- Zr3CrN4 in Pm-3m: PBEsol (remark: another spin order may be lower) magnetic moment per formula unit 3.08 μB